First-principles data

Ni₄Ca₃As₄ in P6̄m2
functional: r²SCAN
calculated electronic band gap: 0.0 eV

LaKF₄ in I4₁/amd
functional: HSE
calculated electronic band gap: 9.3 eV

HgCd₂SSe₂ (100) in Imm2, film thickness 8.5 Å
functional: GGA-PBEsol
calculated electronic band gap: 1.1 eV

SnYLi in P6̄2m
functional: r²SCAN
calculated electronic band gap: 0.0 eV

Hg3Nb2O2F8 in P1
functional: HSE
calculated electronic band gap: 2.5 eV

Sc₅RbTe₈ in C2/m
functional: HSE
calculated electronic band gap: 1.0 eV

Sr in Fm-3m
functional: HSE
calculated electronic band gap: 0.0 eV
expt.: band gap 0 eV (fcc, a metal, no gap)

Ta₂HfH₄ in I4₁/a
functional: r²SCAN+rVV10
calculated electronic band gap: 0.0 eV

ice XI (H₂O)
functional: GW (G₀W₀@r²SCAN)
calculated electronic band gap: 9.9 eV
expt.: H2O (ice, P63/mmc): optical gap 7.4 eV (ultraviolet absorption edge)

MgHfF6 in Fm-3m
functional: DD-r²SCANH with spin-orbit coupling
calculated electronic band gap: 13.8 eV

wurtzite ZnS in P63mc
functional: LDA+U
calculated electronic band gap: 3.0 eV
expt.: band gap 3.91 eV (2H, 2 K, gap at Gamma)

Tc₂VLiO₆ in P1
functional: r²SCAN+U
calculated electronic band gap: 1.0 eV

Ga3P2As in P3m1
functional: HSE
calculated electronic band gap: 2.1 eV

Ba2NH in R-3m, -1% biaxial strain in the (0001) plane
functional: HSE06@PBE
calculated electronic band gap: 2.0 eV

Na2LiInAs2 in Ibam
functional: HSE
calculated electronic band gap: 1.3 eV

Ba₃Sb₂O₃ in P6₃mc
functional: an optimally tuned hybrid with spin-orbit coupling
calculated electronic band gap: 1.9 eV